[DFT (r2SCAN)] Co5SiB2 [I4/mcm]: density = 7.74 g/cm³, energy above competing phases = 17 meV/atom, cohesive energy = 5.34 eV/atom, states at Fermi level = 0.35 per eV per atom